DFT results

According to r²SCAN, Ba5InPd2 [I4/mcm] has a d(log moment)/d(log volume) of 0.19 and a hydrostatic bulk modulus of 23.1 GPa.
According to r²SCAN, ScSiY [I4/mmm] has a d(log moment)/d(log volume) of 0.16 and a hydrostatic bulk modulus of 77.0 GPa.
At the r²SCAN level, Ni6IrPt [P4/mmm] shows a d(log moment)/d(log volume) of 1.28 and a hydrostatic bulk modulus of 230 GPa.
At the r²SCAN level, Ca3Ni8Y [R3m] shows a d(log moment)/d(log volume) of 4.31 and a hydrostatic bulk modulus of 106 GPa.
At the r2SCAN+U level, Mg30ZnFeO32 [P4/mmm] shows a d(log moment)/d(log volume) of 0.00 and a hydrostatic bulk modulus of 168 GPa.
According to r²SCAN, CoMn [Cm] has a d(log moment)/d(log volume) of 0.72 and a hydrostatic bulk modulus of 127 GPa.
At the r²SCAN level, AsSc3Te [P21/m] shows a d(log moment)/d(log volume) of 1.24 and a hydrostatic bulk modulus of 74.4 GPa.
At the r2SCAN+rVV10 level, TaV3Se8 [R-3m] shows a d(log moment)/d(log volume) of 0.49 and a hydrostatic bulk modulus of 31.2 GPa.
At the r²SCAN level, CGa6Ti10 [P-31m] shows a d(log moment)/d(log volume) of 1.89 and a hydrostatic bulk modulus of 130 GPa.
At the r2SCAN+rVV10 level, BiCrSe2 [R-3m] shows a d(log moment)/d(log volume) of 0.49 and a hydrostatic bulk modulus of 65.2 GPa.
At the r²SCAN level, Sc2MgMo [Pmmm] shows a d(log moment)/d(log volume) of 1.90 and a hydrostatic bulk modulus of 60.6 GPa.
According to r²SCAN, Heusler AlCo2Zr has a d(log moment)/d(log volume) of 1.74 and a hydrostatic bulk modulus of 150 GPa.
According to r²SCAN, Cu6MnZn2 [C2/m] has a d(log moment)/d(log volume) of 0.39 and a hydrostatic bulk modulus of 138 GPa.
At the r²SCAN level, Mo2TiV2 [Cmcm] shows a d(log moment)/d(log volume) of 12.7 and a hydrostatic bulk modulus of 196 GPa.
According to r²SCAN, FePd6Ga [P4/mmm] has a d(log moment)/d(log volume) of 0.34 and a hydrostatic bulk modulus of 180 GPa.
At the r²SCAN level, Co4HfSc [F-43m] shows a d(log moment)/d(log volume) of 1.71 and a hydrostatic bulk modulus of 158 GPa.
According to r²SCAN, Co5FeGa4 [P4/mmm] has a d(log moment)/d(log volume) of 1.08 and a hydrostatic bulk modulus of 185 GPa.
At the r²SCAN level, CuTi2V [P4/mmm] shows a d(log moment)/d(log volume) of 1.62 and a hydrostatic bulk modulus of 126 GPa.
According to r²SCAN, BaSr3Zn3 [R-3m] has a d(log moment)/d(log volume) of -0.63 and a hydrostatic bulk modulus of 14.6 GPa.
At the r²SCAN level, GaMn3Ni4 [I4/mmm] shows a d(log moment)/d(log volume) of 0.51 and a hydrostatic bulk modulus of 155 GPa.
At the r²SCAN level, CrMoPtRu [Pmmm] shows a d(log moment)/d(log volume) of 2.54 and a hydrostatic bulk modulus of 238 GPa.
According to r²SCAN, V3Mo3Al2 [R32] has a d(log moment)/d(log volume) of 5.59 and a hydrostatic bulk modulus of 201 GPa.
At the r²SCAN level, Fe5B6 [Cmmm] shows a d(log moment)/d(log volume) of 2.00 and a hydrostatic bulk modulus of 238 GPa.
According to r²SCAN, FeRh2Ru [P4/mmm] has a d(log moment)/d(log volume) of 0.59 and a hydrostatic bulk modulus of 255 GPa.